Simulation summary

- Pb4Ge7C5 (space group Pm): PET-MAD-S 1.6 (machine-learned potential) volume of the conventional unit cell (Z = 1) 318.7 Å³
- ordered Hf0.5Ti0.5 (space group C2/m): PET-OMat-S (machine-learned potential) volume of the conventional unit cell (8 atoms) 159.9 Å³
- BaHgO2 (space group P6322): r2SCANh conventional cell volume (Z = 6) 505.9 Å³, volume per atom 21.08 Å³
- InGa3Se4 (space group Pm): r2SCAN+rVV10 cell volume 411.7 Å³, number of atoms in the cell 16
- SiSn (space group F-43m): PBE volume of the conventional unit cell 226.7 Å³, number of formula units Z 4
- Na3Cu3Sb2Se2S6 (space group P1): MACE-MPA-0 (machine-learned potential) cell volume V 393.8 Å³, number of atoms in the cell 16
- Sc4PTeSeS (space group P2/m): PBEsol unit cell volume (Z = 1) 157.8 Å³
- KBaB5O9 (space group P21/c): revPBE conventional cell volume (Z = 4) 867.8 Å³, volume per atom 13.56 Å³
- TaRe (space group Cmmm): PBE cell volume V (Z = 2) 65.02 Å³, volume per atom 16.26 Å³
- lithium aluminum disulfide (space group R3m): PBEsol volume of the unit cell (hexagonal axes, Z = 3) 204.6 Å³
- α-quartz silica: LDA volume of the conventional unit cell (Z = 3) 110.2 Å³, volume per atom 12.24 Å³
- ordered MoS0.5Se1.5 (space group P3m1): GFN1-xTB (tight binding) (remark: doubtful: it relaxed to a cell whose proportions differ from the given one's by over 8%) unit cell volume 117.6 Å³, number of atoms in the cell 6
- VIr3 (space group P6_3/mmc): r2SCAN cell volume V 110.2 Å³, number of formula units Z 2
- Sr2LuNi3O7 (space group Pmm2): PBE+U volume of the unit cell (Z = 1) 166.0 Å³
- Ba2SrTeO6 (space group C2/m): r2SCAN unit-cell volume 318.2 Å³, number of formula units Z 2
- Ag2HgSnS4 (space group I-42m): r2SCAN+SOC volume of the conventional unit cell (16 atoms) 394.2 Å³, volume per atom 24.64 Å³
- WTiAl10 (space group P312): PET-OMAD-S (machine-learned potential) cell volume V (Z = 1) 185.0 Å³
- Au6CuAl2 (space group C2/m): PBEsol unit cell volume 286.9 Å³, number of formula units Z 2, volume per atom 15.94 Å³
- W3PN2 (space group R32): PET-MAD-S 1.6 (machine-learned potential) volume of the conventional unit cell (hexagonal axes) 215.2 Å³, number of atoms in the cell 18
- gallium antimonide (space group Cmcm): PBEsol unit cell volume 182.2 Å³, number of atoms in the cell 8
- BiPTe2 (space group P3m1): r2SCAN+rVV10 volume of the conventional unit cell (Z = 3) 348.2 Å³, volume per atom 29.02 Å³
- ZrIrAs (space group P-62m): PBEsol unit cell volume 147.5 Å³, number of formula units Z 3
- DyBi2O4F (space group P4/mmm): PBE unit cell volume 128.0 Å³, number of atoms in the cell 8, volume per atom 16.00 Å³
- GaAl2N3 (space group P3m1): PET-OMAD-S (machine-learned potential) unit cell volume (6 atoms) 64.74 Å³
- Pd3Ag6Sn2Bi (space group P3m1): r2SCAN unit-cell volume (Z = 1) 223.3 Å³, volume per atom 18.61 Å³
- NiCrTe4 (space group C2/m): r2SCAN+rVV10 cell volume (12 atoms) 297.5 Å³
- In7As5Sb2 (space group R3m): GFN1-xTB (tight binding) conventional cell volume (hexagonal axes, Z = 3) 1257 Å³, volume per atom 29.93 Å³
- ordered Mg0.5Zn0.5O (space group R-3m): SevenNet-l3i5+D3(BJ) (machine-learned potential) cell volume V (hexagonal axes, 12 atoms) 115.7 Å³
- B20 rhodium germanide (space group P2_13): r2SCAN cell volume (8 atoms) 118.1 Å³
- cubic BaF2 (space group Fm-3m): r2SCAN-L unit cell volume 234.8 Å³, number of formula units Z 4, volume per atom 19.57 Å³
- Mo8CrW (space group P-1): PET-OMat-S (machine-learned potential) cell volume 154.5 Å³, number of atoms in the cell 10, volume per atom 15.45 Å³
- BaTi2P2 (space group I4/mmm): r2SCAN+SOC conventional cell volume (10 atoms) 221.9 Å³, volume per atom 22.19 Å³